Calculated properties

ytterbium orthoarsenate [I41/amd, no. 141], U: 5, valence: 3 / r2SCAN+U, with Yb³⁺ and U = 5 eV / top of the occupied 4f states (r2SCAN+U) -2.8 eV / lowest empty 4f level in r2SCAN+U 3.3 eV
Eu1 O7 P2 Rb1 [R3m, no. 160], U: 5, valence: 3 / r2SCAN+U, with Eu³⁺ and U = 5 eV / top of the occupied 4f states (r2SCAN+U) -3.7 eV / lowest empty 4f level in r2SCAN+U 2.2 eV